Calculated properties

Formula; Symmetry; Case; Method; Result
Sc3CuO; P4/mbm; (101) surface plane, Sc termination above ScCuO; r2SCAN meta-GGA; tensile surface stress averaged over directions 2.0 N/m
Ca2LaInS4; P2/m; -; r2SCAN meta-GGA; mean distance from S to its 6 nearest neighbours 2.952 Å